[r2SCAN] RuO(PO4) [C2/c], evaluated at temperature T = 600 K: median free path ℓ of the phonons that carry heat = 10 nm, median group velocity of heat-carrying phonons = 3.6 km/s, median relaxation time of heat-carrying phonons = 2.3 ps
[r2SCAN+rVV10] Ba2SrS3 [P-3m1], at 600 K: median free path ℓ of the phonons that carry heat = 28 nm, median group velocity of heat-carrying phonons = 2.2 km/s, median relaxation time of heat-carrying phonons = 11 ps
[r2SCAN] Ba3YIrO6 [R-3c], at 300 K: median free path ℓ of the phonons that carry heat = 30 nm, median group velocity of heat-carrying phonons = 2.5 km/s, median relaxation time of heat-carrying phonons = 12 ps
[r2SCAN] BiPtSbO6 [P-31c], evaluated at temperature T = 600 K: median free path ℓ of the phonons that carry heat = 15 nm, median group velocity of heat-carrying phonons = 2.2 km/s, median relaxation time of heat-carrying phonons = 7.5 ps
[r2SCAN+rVV10] EuMg2Sb2 [P-3m1], evaluated at temperature T = 300 K: median free path ℓ of the phonons that carry heat = 39 nm, median group velocity of heat-carrying phonons = 1.7 km/s, median relaxation time of heat-carrying phonons = 23 ps
[r2SCAN] Pa6NpN12 [R-3], at 300 K: median free path ℓ of the phonons that carry heat = 69 nm, median group velocity of heat-carrying phonons = 2.9 km/s, median relaxation time of heat-carrying phonons = 25 ps
[r2SCAN] Cs2Li2GeO4 [P-1], evaluated at temperature T = 300 K: median free path ℓ of the phonons that carry heat = 13 nm, median group velocity of heat-carrying phonons = 1.9 km/s, median relaxation time of heat-carrying phonons = 7.1 ps
[r2SCAN] SrSi6N8 [Imm2], at 600 K: median free path ℓ of the phonons that carry heat = 8.1 nm, median group velocity of heat-carrying phonons = 3.8 km/s, median relaxation time of heat-carrying phonons = 2.1 ps
[r2SCAN+U+rVV10] FeBr3 [R-3], evaluated at temperature T = 600 K: median free path ℓ of the phonons that carry heat = 9.2 nm, median group velocity of heat-carrying phonons = 1.7 km/s, median relaxation time of heat-carrying phonons = 4.8 ps
[r2SCAN+rVV10] ZnSiP [Cm], evaluated at temperature T = 300 K: median free path ℓ of the phonons that carry heat = 27 nm, median group velocity of heat-carrying phonons = 3.4 km/s, median relaxation time of heat-carrying phonons = 7.2 ps
[r2SCAN+U] CaCoP2O7 [P-1], evaluated at temperature T = 300 K: median free path ℓ of the phonons that carry heat = 4.2 nm, median group velocity of heat-carrying phonons = 2.8 km/s, median relaxation time of heat-carrying phonons = 1.5 ps
[r2SCAN] NbRhSn [F-43m], evaluated at temperature T = 600 K: median free path ℓ of the phonons that carry heat = 33 nm, median group velocity of heat-carrying phonons = 2.7 km/s, median relaxation time of heat-carrying phonons = 10 ps
[r2SCAN+U] YMnO3 [P63cm], at 300 K: median free path ℓ of the phonons that carry heat = 87 nm, median group velocity of heat-carrying phonons = 3.9 km/s, median relaxation time of heat-carrying phonons = 22 ps
[r2SCAN+rVV10] Al2GeTe [I-42d], at 600 K: median free path ℓ of the phonons that carry heat = 160 nm, median group velocity of heat-carrying phonons = 2.5 km/s, median relaxation time of heat-carrying phonons = 62 ps
[r2SCAN] BaGa2GeS6 [P1], evaluated at temperature T = 600 K: median free path ℓ of the phonons that carry heat = 7.5 nm, median group velocity of heat-carrying phonons = 1.9 km/s, median relaxation time of heat-carrying phonons = 3.2 ps
[r2SCAN] CaMg6ZnO8 [P4/mmm], at 300 K: median free path ℓ of the phonons that carry heat = 48 nm, median group velocity of heat-carrying phonons = 5.3 km/s, median relaxation time of heat-carrying phonons = 10 ps
[r2SCAN] B2AsP [P-4m2], evaluated at temperature T = 300 K: median free path ℓ of the phonons that carry heat = 730 nm, median group velocity of heat-carrying phonons = 4.6 km/s, median relaxation time of heat-carrying phonons = 150 ps
[r2SCAN] VP4 [C2/c], at 300 K: median free path ℓ of the phonons that carry heat = 69 nm, median group velocity of heat-carrying phonons = 4.1 km/s, median relaxation time of heat-carrying phonons = 16 ps
[r2SCAN+rVV10] AsS2 [P21], evaluated at temperature T = 600 K: median free path ℓ of the phonons that carry heat = 12 nm, median group velocity of heat-carrying phonons = 1.9 km/s, median relaxation time of heat-carrying phonons = 6.1 ps
[r2SCAN] Zr2Pd2GaSb [I-42d], evaluated at temperature T = 300 K: median free path ℓ of the phonons that carry heat = 68 nm, median group velocity of heat-carrying phonons = 2.6 km/s, median relaxation time of heat-carrying phonons = 19 ps
[r2SCAN] HfRuIrAl [F-43m], evaluated at temperature T = 300 K: median free path ℓ of the phonons that carry heat = 84 nm, median group velocity of heat-carrying phonons = 2.8 km/s, median relaxation time of heat-carrying phonons = 29 ps
[r2SCAN+U] MgNi2O4 [I41/amd], evaluated at temperature T = 300 K: median free path ℓ of the phonons that carry heat = 78 nm, median group velocity of heat-carrying phonons = 4.0 km/s, median relaxation time of heat-carrying phonons = 17 ps
[r2SCAN+rVV10] CsGdZnSe3 [Cmcm], evaluated at temperature T = 300 K: median free path ℓ of the phonons that carry heat = 15 nm, median group velocity of heat-carrying phonons = 1.5 km/s, median relaxation time of heat-carrying phonons = 11 ps
[r2SCAN+U] MgVO2 [R-3m], evaluated at temperature T = 600 K: median free path ℓ of the phonons that carry heat = 13 nm, median group velocity of heat-carrying phonons = 4.5 km/s, median relaxation time of heat-carrying phonons = 2.4 ps